crystal & symmetry & functional & remark & result \\
\hline
Ti$_2$AlGe$_3$ & Amm2 & r²SCAN & - & cell volume 189.8 Å³; number of formula units Z 2 \\
MgIn$_2$SnSb$_4$ & I-42m & r2SCAN+rVV10 & - & conventional cell volume 552.2 Å³; number of atoms in the cell 16; volume per atom 34.51 Å³ \\
Zn$_2$Zr$_3$O$_8$ & C2/m & r²SCAN & - & unit cell volume (Z = 2) 332.4 Å³; volume per atom 12.78 Å³ \\
NdSc$_3$O$_8$ & Cm & GAM & - & conventional cell volume 289.9 Å³; number of formula units Z 2 \\
CaAsP & Pm & vdW-DF2 & - & conventional cell volume 143.0 Å³; number of atoms in the cell 6 \\
AgSbSe & Pnma & PET-OMat-S (machine-learned potential) & - & conventional cell volume 362.1 Å³; number of formula units Z 4 \\
FeCoPd$_4$Ni$_{10}$ & C2/m & SevenNet-0 (machine-learned potential) & - & cell volume V 393.7 Å³; number of formula units Z 2 \\
Ho$_4$OsCd$_3$ & Im-3m & r²SCAN & - & cell volume 371.8 Å³; number of atoms in the cell 16 \\
V2WMo & Fm-3m & r²SCAN & - & cell volume V 231.7 Å³; number of formula units Z 4 \\
PdAs4 & P21/c & r²SCAN & - & volume of the conventional unit cell 203.5 Å³; number of formula units Z 2; volume per atom 20.35 Å³ \\
LaPdMnGe2 & I-4m2 & MACE-MPA-0 (machine-learned potential) & - & conventional cell volume (10 atoms) 196.7 Å³ \\
GdAgAl$_3$ & I4mm & MACE-MPA-0 (machine-learned potential) & - & unit cell volume 200.7 Å³; number of formula units Z 2 \\
Mn2HfWO8 & Cmmm & r2SCAN+rVV10 & not the ground state & unit cell volume (Z = 2) 271.0 Å³ \\
Cr$_3$N & P6$_3$22 & PBEsol & - & cell volume (8 atoms) 79.04 Å³ \\
titanium(III) oxyfluoride (TiOF) & Pmmn & r2SCAN+rVV10 & - & unit cell volume (Z = 2) 67.14 Å³ \\
SnGeO4 & Pnc2 & MACE-MPA-0 (machine-learned potential) & - & unit cell volume 131.2 Å³; number of formula units Z 2; volume per atom 10.93 Å³ \\
In$_2$PSb & R3m & PBE & - & volume of the conventional unit cell (hexagonal axes) 375.5 Å³; number of formula units Z 3; volume per atom 31.29 Å³ \\
tetragonal potassium metaniobate & - & PBEsol & - & unit cell volume (Z = 1) 64.08 Å³; volume per atom 12.82 Å³ \\
ilmenite sodium metaniobate & - & r2SCAN+rVV10 & - & volume of the conventional unit cell (hexagonal axes) 378.3 Å³; number of atoms in the cell 30 \\
BaSrZrS2Te2 & Cmcm & PBEsol & - & unit cell volume (28 atoms) 827.9 Å³ \\
LaInS3 & Pnma & r2SCANh & - & unit cell volume (Z = 4) 442.0 Å³ \\
BaSrAg$_2$Se$_3$ & Cm & N12 & - & volume of the conventional unit cell 743.6 Å³; number of atoms in the cell 28 \\
C$_3$H$_6$N$_8$ & P-1 & r2SCAN+D3(BJ)-ATM & - & unit cell volume (34 atoms) 285.6 Å³; volume per atom 8.400 Å³ \\
Al$_3$InN$_4$ & P-43m & PBE & - & volume of the unit cell 94.68 Å³; number of atoms in the cell 8; volume per atom 11.84 Å³ \\
triiron tetraselenide (Fe$_3$Se$_4$) & C2/m & PBEsol & - & unit cell volume (14 atoms) 213.6 Å³ \\
YbFe$_2$O$_4$ & R-3m & vdW-DF-cx & - & unit cell volume (hexagonal axes) 256.0 Å³; number of atoms in the cell 21; volume per atom 12.19 Å³ \\
monoclinic ilvaite CaFe$_3$Si$_2$O$_8$(OH) & - & r2SCAN+U & - & unit-cell volume (Z = 4) 673.9 Å³ \\
C$_{14}$H$_{12}$CaN$_2$O$_{10}$ & P-1 & r2SCAN+rVV10 & - & unit-cell volume (78 atoms) 825.2 Å³ \\
KScS$_2$ & R-3m & r²SCAN & - & cell volume (hexagonal axes, 12 atoms) 275.6 Å³ \\
CdZn$_2$S$_2$Se & C222 & PET-MAD-S 1.6 (machine-learned potential) & - & unit cell volume (Z = 2) 242.2 Å³ \\
BPH$_3$F$_5$ & Cm & r2SCAN+D4 & - & cell volume (Z = 2) 213.2 Å³ \\
Mn2F5 & C2221 & r2SCAN+U & - & cell volume (28 atoms) 343.3 Å³ \\